Calculated properties

wurtzite BeO; BLYP (remark: of the electrons alone, at long wavelengths); refractive index 1.74; birefringence 0.0169; vs observed: refractive index = 1.719 (hexagonal, 293 K), size of the birefringence = 0.014 (single crystal)
AgAu₄I₃Br₂ in C222₁; HSEsol, of the electrons alone, at long wavelengths; refractive index 2.229; birefringence 0.123
rhombohedral Sb₂Te₃; RPBE (remark: it relaxed far from the starting structure; of the electrons alone, at long wavelengths); refractive index 4.41; birefringence 3.13; vs observed: refractive index = 9 (trigonal)
Ba3GeO in P63/m; HSEsol, of the electrons alone, at long wavelengths; refractive index 3.442; birefringence 0.502
CdCl2-type NiCl₂ in R3̄m; PBE+U (remark: of the electrons alone, at long wavelengths); refractive index 1.78; birefringence 0.332
scheelite-type EuWO₄; HSE (remark: of the electrons alone, at long wavelengths); refractive index 1.92; birefringence 0.0145
Zr3TiSn4O12 in Pm; HSE06, of the electrons alone, at long wavelengths; refractive index 2.291; birefringence 0.124